First-principles data

Cs2Rb6K6Si4Te3F24 (I-4m2) by r2SCAN -> bulk modulus K 18 GPa
cubic Ge5S6 (F-43m, No. 216) by r2SCAN -> bulk modulus K 32 GPa